compound & symmetry & theory & result \\
\hline
LaVO4 & I41/a & r²SCAN+U & net magnetic moment 0.00 μB/formula unit \\
Y6Co2In & Immm & DFT-PBEsol & total magnetic moment per formula unit 0.00 μB \\
TaTiY2Si2 & P-4m2 & DFT-r2SCAN & net moment m per formula unit 0.00 μB \\
Cu3P & Pm-3m & DFT-HSE06 & magnetic moment 0.00 μB per formula unit \\